Simulation summary

With spin-polarised G₀W₀@r2SCAN (with PBEsol+U's spin-orbit coupling added), we obtain for MgMnP2O6 [P312] (start: r²SCAN) a band gap by G0W0 from r2SCAN with spin-orbit coupling of 7.03 eV, a splitting of the conduction edge between the spins by G0W0 from r2SCAN with spin-orbit coupling of 0.00 eV and a margin from the conduction edge up to the lowest empty d level by G0W0 from r2SCAN with spin-orbit coupling of 0.00 eV.